Simulation summary

Bi1 F6 N1 S2 (Cmmm), shear strain of +2.25% between the [100] and [010] directions
functional: GW (G₀W₀@HSE06)
theoretical smallest direct gap: 5.641 eV

Ag2 Al1 Ga1 Se4 (I$\bar{4}$)
functional: GW (G₀W₀@r2SCAN)
theoretical band gap: 2.0 eV

Ba1 Fe1 O6 Te1 (P312)
functional: r2SCAN+U
net magnetic moment: 0.4 μB/atom

Bi2 Cl1 Dy1 O4 (P4/mmm), hole carriers
functional: r2SCAN + spin-orbit coupling
Seebeck coefficient at 600 K (doping 1e+18 per cm³): 696 μV/K
Seebeck coefficient at 600 K (doping 1e+19 per cm³): 498 μV/K
Seebeck coefficient at 600 K (doping 1e+20 per cm³): 305 μV/K
Seebeck coefficient at 600 K (doping 1e+21 per cm³): 146 μV/K

Lu7BiO12 (C2/c)
functional: DFT (r2SCAN)
volume: 14 Å³/atom

I3 Rb1 V1 (P6$_3$cm)
functional: r2SCAN+U+rVV10
sizes of spin moments (with spin-orbit coupling, V): 2.66 μB

Dy2 Mo2 O7 (I4$_1$/a)
functional: r2SCAN+U and HSE06
highest polar longitudinal frequency: 684 cm-1

Al1 C1 Ta1 Ti1 (P$\bar{6}$m2)
functional: DFT (r2SCAN)
resistivity times mean free path along worst axis: 23.9 ×10⁻¹⁶ Ω m²